InC3Br [R-3m] / HSE06 hybrid DFT / computed band gap: 0.06 eV